Computed values

When BaZn(CO3)F2 (space group P6_3/m, no. 176) is calculated with GW (G0W0 from r²SCAN), the calculated band gap is 8.47 eV. When Ca2Ag2F7 (space group C2/m, no. 12) is calculated with HSE06, the calculated band gap is 0.25 eV. We ran HSE06 on CuMnRuO6 (space group P-31c, no. 163) and found that its calculated band gap is 0.30 eV. When AgAu4In (space group C2/m, no. 12) is calculated with HSE06, the calculated band gap is 0.00 eV. We ran HSE06+D3 on H5NBr2 (space group Imm2) (at 4 GPa) and found that its calculated band gap is 6.07 eV. When ZnInSnSe4 (space group Imma, no. 74) is calculated with HSE06, the calculated band gap is 0.00 eV. When Hf2SnS4TeSe (space group Cm, no. 8) is calculated with BEEF-vdW, the calculated band gap is 0.00 eV. We ran HSE06 on Na3NpS4 (space group P2/c, no. 13) and found that its calculated band gap is 1.06 eV. In the lab, In2O3 (R-3c) shows an optical gap of 3.7 eV (corundum (α)). We ran r2SCAN on corundum-type indium oxide (space group R-3c, no. 167) and found that its calculated band gap is 1.80 eV. When K4Er3InO8 (space group R-3m, no. 166) is calculated with r2SCAN (remark: 4f levels left out), the calculated band gap is 3.63 eV. When CaHI (space group P4/nmm) is calculated with r²SCAN+rVV10, the calculated band gap is 3.61 eV. When BeSiP2 (space group I-42d) is calculated with r²SCAN50, the calculated band gap is 3.95 eV. We ran HSE06 on K2AgIn3F12 (space group R-3m) and found that its calculated band gap is 4.41 eV. When YGaI2Cl2 (space group P-1, no. 2) (-1% biaxial strain in the (001) plane) is calculated with HSE06, the calculated band gap is 2.45 eV. When Sr2ZrGeO6 (space group Fm-3m, no. 225) is calculated with GW (G0W0 from r²SCAN), the calculated band gap is 6.62 eV. When OsTeS (space group P2_13, no. 198) is calculated with HSE06, the calculated band gap is 0.84 eV. We ran HSE06 on a (0 0 1)-oriented HfTe2Cl2 surface (space group C2/m, no. 12) (12.9 Å film) and found that its calculated band gap is 1.03 eV. We ran HSE12 on RbScGeBr6 (space group P312, no. 149) and found that its calculated band gap is 4.24 eV. When Pt3ZnSi5 (space group C2/c, no. 15) is calculated with HSE06, the calculated band gap is 0.00 eV. We ran r2SCAN on MgZn4S4Te (space group P1) and found that its calculated band gap is 2.59 eV. When KBa2SiO4F (space group I4/mcm, no. 140) is calculated with G0W0 with spin-orbit coupling, the calculated band gap is 7.09 eV. We ran HSE03 on MnN (space group I4/mmm) and found that its calculated band gap is 0.00 eV. When CuZnGa6 (space group C2/m) is calculated with r2SCAN, the calculated band gap is 0.00 eV. In experiments on GeS2 (amorphous, glass) at ambient pressure, the optical gap is 3.2 eV (approximate). We ran evGW@r²SCAN on GeS2 (germanium disulfide) (space group I-42d, no. 122) (at 6 GPa) and found that its calculated band gap is 3.66 eV. When Cu3ScO3 (space group P222_1, no. 17) is calculated with r2SCAN, the calculated band gap is 0.69 eV. When Tl3Ac3US8 (space group R-3m) is calculated with HSE06, the calculated band gap is 2.32 eV. When Ba4SiGe3 (space group Cm, no. 8) is calculated with HSE06, the calculated band gap is 0.00 eV. When InAl2BP4 (space group R3m) (at 16 GPa) is calculated with PBEsol, the calculated band gap is 0.00 eV. We ran DD-r²SCANH on TiSi2O6 (space group C2/c) and found that its calculated band gap is 6.75 eV. We ran sX-LDA on CaSc2FeSe6 (space group R-3, no. 148) and found that its calculated band gap is 0.00 eV. We ran PBEsol on NaAg3ZrSe4 (space group P-43m, no. 215) (-2% biaxial strain in the (111) plane) and found that its calculated band gap is 1.08 eV. We ran DD-RSH-CAM with spin-orbit coupling on zircon-type scandium arsenate and found that its calculated band gap is 7.68 eV.